Computed values

We ran PBE+D3(BJ) on InGaSSe (space group #160) and found that its unit-cell volume (hexagonal axes) is 300.8 Å³, its number of atoms in the cell is 12 and its volume per atom is 25.07 Å³.

We ran PET-OMAD-S (machine-learned potential) on bct Si (space group I4/mmm) and found that its unit cell volume is 169.2 Å³, its number of atoms in the cell is 8 and its volume per atom is 21.14 Å³.

When Ta7Co6 (space group R-3m) is calculated with DFT-r2SCAN, the conventional cell volume (hexagonal axes) is 551.9 Å³ and the number of atoms in the cell is 39.

We ran DFT-r2SCAN on LaBiPuO2 (space group #107) and found that its cell volume V is 223.8 Å³ and its number of atoms in the cell is 10.

When Cs2AgBiBr6 (space group Fm-3m) is calculated with DFT-r2SCAN, the volume of the unit cell is 1458 Å³ and the number of atoms in the cell is 40.

We ran r2SCAN+D3(BJ) on RhIr2Te6 (space group #12) and found that its cell volume (18 atoms) is 427.9 Å³.

When Na3LiB4C4 (space group #187) is calculated with DFT-HSE06, the volume of the conventional unit cell is 109.1 Å³ and the number of formula units Z is 1.

When In3Al2P5 (space group C2/m) is calculated with DFT-PBEsol, the conventional cell volume is 371.2 Å³ and the number of formula units Z is 2.